We ran PBE0 on a C-on-O substitution neighboring a Ga-on-Zr substitution (CO–GaZr) in m-zirconia (remark: the host may rearrange around C_O(+4)) and found that its pairing energy (> 0 is attractive) for C_O^•••• + Ga_Zr′ → (C_O–Ga_Zr)^••• is 3.06 eV.
We ran HSE06 on a Te substitutional neighboring an interstitial N atom (Te_Si–N_i) in silicon (Si) and found that its pairing energy (> 0 is attractive) for p-type limit, E_F = E_v is 0.45 eV, its pairing energy (> 0 is attractive) for E_F = E_v + E_g/2 is 1.52 eV, its pairing energy (> 0 is attractive) for n-type limit, E_F = E_c is 1.27 eV and its pairing energy (> 0 is attractive) for neutral pair from neutral constituents is 1.55 eV.
We ran PBE0 on a Li-on-Zn substitution neighboring a W-on-In substitution (LiZn–WIn) in monoclinic IGZO (InGaZnO4) (P2/m) (alloy in an ordered configuration) (remark: W_In(+3) may not be converged) and found that its pairing energy (> 0 is attractive) for Li_Zn′ + W_In^••• → (Li_Zn–W_In)^•• is 1.04 eV.
We ran HSE06 on a Be-on-Ga substitution neighboring a vacancy on the O sublattice (BeGa–VO) in monoclinic gallium oxide and found that its pairing energy (> 0 is attractive) for Fermi level at the host's own trapped hole's level is 0.60 eV, its pairing energy (> 0 is attractive) for E_F = E_v + E_g/2 is 1.87 eV, its pairing energy (> 0 is attractive) for n-type limit, E_F = E_c is 0.25 eV and its pairing energy (> 0 is attractive) for neutral pair from neutral constituents is 2.01 eV.
We ran r2SCAN on an In-on-Hf substitution neighboring an In-on-Hf substitution (InHf–InHf) in monoclinic hafnium oxide (P21/c) and found that its pairing energy (> 0 is attractive) for In_Hf^× + In_Hf^× → (In_Hf–In_Hf)^× is 0.54 eV and its pairing energy (> 0 is attractive) for In_Hf′ + In_Hf′ → (In_Hf–In_Hf)′′ is -0.16 eV.
We ran HSE06 on an In-on-Ga substitution neighboring a P-on-N substitution (InGa–PN) in gallium nitride (GaN) and found that its pairing energy (> 0 is attractive) for p-type limit, E_F = E_v is -0.07 eV, its pairing energy (> 0 is attractive) for E_F = E_v + E_g/2 is -0.23 eV, its pairing energy (> 0 is attractive) for n-type limit, E_F = E_c is -0.23 eV and its pairing energy (> 0 is attractive) for neutral pair from neutral constituents is -0.23 eV.
We ran HSE06 on a Be-on-B substitution neighboring an interstitial H atom (Be_B–H_i) in h-boron nitride and found that its pairing energy (> 0 is attractive) for Be_B′ + H_i^• → (Be_B–H_i)^× is 1.85 eV and its pairing energy (> 0 is attractive) for Be_B′ + H_i′ → (Be_B–H_i)′′ is -0.51 eV.
When a B-on-Ga substitution neighboring a B-on-Ga substitution (BGa–BGa) in gallium arsenide (GaAs) is calculated with HSE06, the pairing energy (> 0 is attractive) for B_Ga^× + B_Ga^× → (B_Ga–B_Ga)^× is -0.15 eV.